formula; space group; theory; result
Pd9MoV2; P4/mmm; r²SCAN; maximum integrated spin magnetization within an atomic sphere 1.92 μ_B
CaMoSiO5; C2/c; r2SCAN+U; "maximum integrated spin magnetization within an atomic sphere 1.08 μ_B; energy of the lowest competing magnetic order relative to the lowest altermagnetic order -61 meV per magnetic atom"